{"formula": "orthorhombic Sr4PtZn3", "sg": "Pmm2", "xc": "r2SCAN meta-GGA", "L* (CIELAB colour)": 81, "a*": -2, "CIE b*": 11, "C*_ab": 11}
{"formula": "tetragonal Ba2PtAu3Sn4", "sg": "P-4m2", "xc": "r2SCAN meta-GGA", "L* (CIELAB colour)": 79, "a*": 1, "CIE b*": 9, "C*_ab": 9}
{"formula": "tetragonal DyZn12", "sg": "I4/mmm", "xc": "r2SCAN meta-GGA", "L* (CIELAB colour)": 85, "a*": -2, "CIE b*": -4, "C*_ab": 5}
{"formula": "orthorhombic Ca2Pd2Si", "sg": "Fdd2", "xc": "r2SCAN meta-GGA", "L* (CIELAB colour)": 79, "a*": 0.00, "CIE b*": 8, "C*_ab": 8}
{"formula": "rhombohedral BaAgAuZn", "sg": "R3m", "xc": "r2SCAN meta-GGA", "L* (CIELAB colour)": 84, "a*": -2, "CIE b*": 7, "C*_ab": 7}
{"formula": "trigonal La3In2Ge", "sg": "P-3m1", "xc": "r2SCAN meta-GGA", "L* (CIELAB colour)": 81, "a*": 1, "CIE b*": 2, "C*_ab": 3}
{"formula": "tetragonal LaZn2Ge2", "sg": "P4/nmm", "xc": "r2SCAN meta-GGA", "L* (CIELAB colour)": 81, "a*": 0.00, "CIE b*": 1, "C*_ab": 1}
{"formula": "Ti2Ta3Mo4", "sg": "P-3m1", "xc": "r2SCAN meta-GGA", "L* (CIELAB colour)": 79, "a*": 1, "CIE b*": 1, "C*_ab": 1}
{"formula": "ScPd2", "sg": "Pnma", "xc": "r2SCAN meta-GGA", "L* (CIELAB colour)": 74, "a*": 1, "CIE b*": 3, "C*_ab": 3}
{"formula": "CaIn5", "sg": "Immm", "xc": "r2SCAN meta-GGA", "L* (CIELAB colour)": 93, "a*": 0.00, "CIE b*": 0.00, "C*_ab": 0.00}
{"formula": "Cu2Au2Zn7", "sg": "C2/m", "xc": "r2SCAN meta-GGA", "L* (CIELAB colour)": 85, "a*": 2, "CIE b*": -2, "C*_ab": 3}
{"formula": "Hf3C2N", "sg": "Immm", "xc": "r2SCAN meta-GGA", "L* (CIELAB colour)": 58, "a*": 3, "CIE b*": -4, "C*_ab": 5}
{"formula": "ThGaAl", "sg": "P-6m2", "xc": "r2SCAN meta-GGA", "L* (CIELAB colour)": 79, "a*": 4, "CIE b*": 1, "C*_ab": 4}
{"formula": "orthorhombic Y2IrPdAl4", "sg": "Amm2", "xc": "r2SCAN meta-GGA", "L* (CIELAB colour)": 78, "a*": 0.00, "CIE b*": 7, "C*_ab": 7}
{"formula": "CaMg4Ag", "sg": "Pmma", "xc": "r2SCAN meta-GGA", "L* (CIELAB colour)": 92, "a*": -1, "CIE b*": 0.00, "C*_ab": 1}
{"formula": "orthorhombic TaVIrPt", "sg": "Pmmm", "xc": "r2SCAN meta-GGA", "L* (CIELAB colour)": 80, "a*": -2, "CIE b*": 0.00, "C*_ab": 2}
{"formula": "rhombohedral CaY", "sg": "R-3m", "xc": "r2SCAN meta-GGA", "L* (CIELAB colour)": 82, "a*": 1, "CIE b*": 5, "C*_ab": 5}
{"formula": "tetragonal FeRh2Pt", "sg": "P4/mmm", "xc": "r2SCAN meta-GGA", "L* (CIELAB colour)": 89, "a*": -2, "CIE b*": 2, "C*_ab": 2}
{"formula": "Nb5Mo", "sg": "Cmmm", "xc": "r2SCAN meta-GGA", "L* (CIELAB colour)": 81, "a*": 1, "CIE b*": -1, "C*_ab": 1}
{"formula": "orthorhombic SrMg2In3", "sg": "Cmcm", "xc": "r2SCAN meta-GGA", "L* (CIELAB colour)": 87, "a*": -1, "CIE b*": 0.00, "C*_ab": 1}
{"formula": "tetragonal Pd2CuIn3", "sg": "P4/mmm", "xc": "r2SCAN meta-GGA", "L* (CIELAB colour)": 84, "a*": -1, "CIE b*": 6, "C*_ab": 6}
{"formula": "tetragonal Ba2ZnIn3Ga4", "sg": "P-4m2", "xc": "r2SCAN meta-GGA", "L* (CIELAB colour)": 81, "a*": 1, "CIE b*": -1, "C*_ab": 1}
{"formula": "orthorhombic Ni2S", "sg": "Cmc21", "xc": "r2SCAN meta-GGA", "L* (CIELAB colour)": 74, "a*": 1, "CIE b*": -3, "C*_ab": 3}
{"formula": "orthorhombic ZrNb3Ru4", "sg": "Pmmm", "xc": "r2SCAN meta-GGA", "L* (CIELAB colour)": 79, "a*": -1, "CIE b*": -4, "C*_ab": 4}